Compound & Symmetry & Functional & Relative volume expansion due to spin polarization [%] & Σ_M [%] \\
\hline
Fe3Hf2Si & P6_3/mmc & r2SCAN & 5.01 & 2.07 \\